With r²SCAN+SOC, we obtain for holes in GeSi2O6 (C2/c) a thermopower S with 1e+18 carriers/cm³ at 300 K of 641 μV K⁻¹, a thermopower S with 1e+19 carriers/cm³ at 300 K of 443 μV K⁻¹, a thermopower S with 1e+20 carriers/cm³ at 300 K of 252 μV K⁻¹ and a thermopower S with 1e+21 carriers/cm³ at 300 K of 104 μV K⁻¹. Calculations on electrons in Zn2Pt3O8 (C2/m) with HSE06+SOC yield a thermopower S with 1e+18 carriers/cm³ at 300 K of -602 μV K⁻¹, a thermopower S with 1e+19 carriers/cm³ at 300 K of -405 μV K⁻¹, a thermopower S with 1e+20 carriers/cm³ at 300 K of -220 μV K⁻¹ and a thermopower S with 1e+21 carriers/cm³ at 300 K of -85 μV K⁻¹. With HSE06+SOC, we obtain for holes in NaLi3Si6 (Pnma) a thermopower S with 1e+18 carriers/cm³ at 300 K of 427 μV K⁻¹, a thermopower S with 1e+19 carriers/cm³ at 300 K of 233 μV K⁻¹ and a thermopower S with 1e+20 carriers/cm³ at 300 K of 80 μV K⁻¹. Calculations on n-type carriers in SrBiVO5 (P-1) with r²SCAN+SOC yield a thermopower S with 1e+18 carriers/cm³ at 300 K of -687 μV K⁻¹, a thermopower S with 1e+19 carriers/cm³ at 300 K of -489 μV K⁻¹, a thermopower S with 1e+20 carriers/cm³ at 300 K of -293 μV K⁻¹ and a thermopower S with 1e+21 carriers/cm³ at 300 K of -115 μV K⁻¹. Calculations on holes in BaYAuSe3 (Cmcm) with r²SCAN+SOC yield a thermopower S with 1e+18 carriers/cm³ at 300 K of 427 μV K⁻¹, a thermopower S with 1e+19 carriers/cm³ at 300 K of 237 μV K⁻¹, a thermopower S with 1e+20 carriers/cm³ at 300 K of 95 μV K⁻¹ and a thermopower S with 1e+21 carriers/cm³ at 300 K of 40 μV K⁻¹. With HSE06+SOC, we obtain for n-type carriers in Li2PdF6 (P4_2/mnm) a thermopower S with 1e+18 carriers/cm³ at 300 K of -801 μV K⁻¹, a thermopower S with 1e+19 carriers/cm³ at 300 K of -602 μV K⁻¹, a thermopower S with 1e+20 carriers/cm³ at 300 K of -404 μV K⁻¹ and a thermopower S with 1e+21 carriers/cm³ at 300 K of -202 μV K⁻¹. With r²SCAN+SOC, we obtain for holes in In4S3 (Pnnm) (remark: The undoped crystal's own electrons and holes change the coefficient by 10 μV/K or more up to 10¹⁸ per cm³ at 900 K, and the second set's often at heavier doping and lower temperature too. Those values hang on the gap, and on giving electrons and holes the same relaxation time. r2SCAN usually makes a gap too narrow. HSE06 gives these bands a gap of 1.03 eV) a thermopower S with 1e+18 carriers/cm³ at 300 K of 403 μV K⁻¹, a thermopower S with 1e+19 carriers/cm³ at 300 K of 211 μV K⁻¹ and a thermopower S with 1e+20 carriers/cm³ at 300 K of 79 μV K⁻¹. Calculations on n-type carriers in iridium(III) bromide (C2/m) with r²SCAN+SOC yield a thermopower S with 1e+18 carriers/cm³ at 300 K of -659 μV K⁻¹, a thermopower S with 1e+19 carriers/cm³ at 300 K of -462 μV K⁻¹, a thermopower S with 1e+20 carriers/cm³ at 300 K of -276 μV K⁻¹ and a thermopower S with 1e+21 carriers/cm³ at 300 K of -131 μV K⁻¹. Calculations on n-type carriers in hexagonal thulium trihydride (P-3c1) with HSE yield a thermopower S with 1e+18 carriers/cm³ at 300 K of -192 μV K⁻¹, a thermopower S with 1e+19 carriers/cm³ at 300 K of -184 μV K⁻¹ and a thermopower S with 1e+20 carriers/cm³ at 300 K of -55 μV K⁻¹. Calculations on holes in VFe4AlSi2 (R-3m) with r²SCAN+SOC (remark: The undoped crystal's own electrons and holes change the coefficient by 10 μV/K or more up to 10¹⁸ per cm³ at 600 K and up to 10¹⁹ at 900 K, and the second set's often at heavier doping and lower temperature too. Those values hang on the gap, and on giving electrons and holes the same relaxation time) yield a thermopower S with 1e+18 carriers/cm³ at 300 K of 540 μV K⁻¹, a thermopower S with 1e+19 carriers/cm³ at 300 K of 344 μV K⁻¹, a thermopower S with 1e+20 carriers/cm³ at 300 K of 164 μV K⁻¹ and a thermopower S with 1e+21 carriers/cm³ at 300 K of 51 μV K⁻¹. Calculations on n-type carriers in Ba3YIrO6 (R-3c) with r²SCAN+SOC yield a thermopower S with 1e+18 carriers/cm³ at 300 K of -626 μV K⁻¹, a thermopower S with 1e+19 carriers/cm³ at 300 K of -428 μV K⁻¹, a thermopower S with 1e+20 carriers/cm³ at 300 K of -233 μV K⁻¹ and a thermopower S with 1e+21 carriers/cm³ at 300 K of -84 μV K⁻¹. Calculations on holes in Ru2As3P (Pm) with HSE06+SOC yield a thermopower S with 1e+18 carriers/cm³ at 300 K of 408 μV K⁻¹, a thermopower S with 1e+19 carriers/cm³ at 300 K of 223 μV K⁻¹, a thermopower S with 1e+20 carriers/cm³ at 300 K of 90 μV K⁻¹ and a thermopower S with 1e+21 carriers/cm³ at 300 K of 59 μV K⁻¹. Calculations on holes in C11H16N2O6Zn (P1) with HSE06+SOC yield a thermopower S with 1e+18 carriers/cm³ at 300 K of 687 μV K⁻¹, a thermopower S with 1e+19 carriers/cm³ at 300 K of 488 μV K⁻¹, a thermopower S with 1e+20 carriers/cm³ at 300 K of 293 μV K⁻¹ and a thermopower S with 1e+21 carriers/cm³ at 300 K of 105 μV K⁻¹. Calculations on n-type carriers in BaZnOSe (Cmcm) with HSE06+SOC yield a thermopower S with 1e+18 carriers/cm³ at 300 K of -378 μV K⁻¹, a thermopower S with 1e+19 carriers/cm³ at 300 K of -203 μV K⁻¹ and a thermopower S with 1e+20 carriers/cm³ at 300 K of -76 μV K⁻¹. Calculations on holes in K4Be3O5 (C2/c) with r²SCAN+SOC (remark: The holes are so heavy that they may hop rather than move in bands, which the calculation assumes) yield a thermopower S with 1e+18 carriers/cm³ at 300 K of 781 μV K⁻¹, a thermopower S with 1e+19 carriers/cm³ at 300 K of 583 μV K⁻¹, a thermopower S with 1e+20 carriers/cm³ at 300 K of 384 μV K⁻¹ and a thermopower S with 1e+21 carriers/cm³ at 300 K of 187 μV K⁻¹. Calculations on n-type carriers in 10H-zinc sulfide with r²SCAN+SOC yield a thermopower S with 1e+18 carriers/cm³ at 300 K of -307 μV K⁻¹ and a thermopower S with 1e+19 carriers/cm³ at 300 K of -122 μV K⁻¹.